First-principles data

[MACE-MPA-0 (machine-learned potential)] Al₄Ga₂N₃As₃ in P3m1, #156: cell volume per atom = 17 Å³/atom
[PET-MAD-S 1.6+D3(BJ) (machine-learned potential)] Hg₄SeSPo₂ in I-4, #82: incompressibility = 45 GPa
[r²SCAN] Cr₇Mo in R-3m, #166: electric field gradient V_zz at Mo = -0.38 ×10²¹ V/m², Mo quadrupolar asymmetry parameter η_Q = 0.00, Mo quadrupolar coupling magnitude = 0.202 MHz, highest Mo NQR frequency = 0.061 MHz
[r²SCAN] YLa₂Si₂ in P4/mbm, #127: plasma energy ħω_p = 1.48 eV, Fermi velocity v_F (rms) = 2.98 ×10⁵ m/s, ρ_0 × λ = 74.2 ×10⁻¹⁶ Ω m², smallest intraband plasma frequency = 1.39 eV, ω_p,max = 1.64 eV, ρλ along the most favorable axis = 63.8 ×10⁻¹⁶ Ω m²